## tetragonal Be1 Hg1 S2 (I-42d)
r²SCAN results
isochoric heat capacity (50 K): 24.4 J/(mol K)
isochoric heat capacity (100 K): 44.4 J/(mol K)
isochoric heat capacity (200 K): 72.0 J/(mol K)
isochoric heat capacity (298 K): 84.4 J/(mol K)
isochoric heat capacity (600 K): 95.2 J/(mol K)
isochoric heat capacity (1000 K): 98.0 J/(mol K)